Computed values

r2SCAN meta-GGA gives zinc-blende cadmium monoxide a unit cell volume of 132.2 Å³ and a number of formula units Z of 4.
r2SCAN meta-GGA gives zinc monoselenide (ZnSe) [No. 160] a volume of the conventional unit cell (hexagonal axes) of 682.1 Å³ and a number of atoms in the cell of 30.
HSE06 hybrid DFT predicts that BiGa2AlN4 [Ama2] has a cell volume of 416.4 Å³ and a number of atoms in the cell of 32.
r2SCAN meta-GGA predicts that thulium zirconium nickel arsenide (TmZrNi8As4) [No. 65] has a volume of the conventional unit cell of 374.6 Å³ and a number of formula units Z of 2.
r2SCAN+rVV10 predicts that divanadium pentoxide (V2O5) [No. 11] has a unit cell volume of 180.6 Å³ and a number of atoms in the cell of 14.
MACE-MPA-0 (machine-learned potential) gives hafnium tin sulfide (HfSnS4) [No. 74] a unit-cell volume of 574.5 Å³ and a number of formula units Z of 4.
GGA-PBE predicts that scandium manganese tin carbide (ScMn5Sn2C2) [No. 139] has a cell volume of 279.8 Å³, a number of atoms in the cell of 20 and a volume per atom of 13.99 Å³.
r2SCAN+rVV10 gives C10H12O3 [No. 4] a unit cell volume of 420.0 Å³ and a number of formula units Z of 2.
r2SCAN+rVV10 gives rhombohedral BiAlO3 [R3c] a unit cell volume (hexagonal axes, 30 atoms) of 329.7 Å³ and a volume per atom of 10.99 Å³.
PET-OMat-S (machine-learned potential) predicts that BaZnIn [C2/m] has a unit cell volume (Z = 4) of 363.4 Å³ and a volume per atom of 30.29 Å³.
r2SCAN+rVV10 gives intermetallic Sr2Sn [No. 62] a unit cell volume of 452.0 Å³ and a number of formula units Z of 4.
r2SCAN+rVV10 predicts that LiRb2PS4 [No. 2] has a cell volume V (16 atoms) of 409.1 Å³ and a volume per atom of 25.57 Å³.
r2SCAN meta-GGA gives barium ruthenium lead sulfide (Ba2RuPbS6) [No. 123] a volume of the unit cell (Z = 1) of 252.6 Å³.
GGA-PBEsol gives magnesium hafnate (MgHfO3) [No. 155] a cell volume (hexagonal axes, 30 atoms) of 340.5 Å³.
MACE-MPA-0 (machine-learned potential) gives intermetallic Ag5PdAl [No. 1] a unit cell volume of 120.0 Å³ and a number of atoms in the cell of 7.
r2SCAN+rVV10 gives La8GeAs3Te4 [No. 166] a volume of the conventional unit cell (hexagonal axes, 48 atoms) of 1522 Å³ and a volume per atom of 31.71 Å³.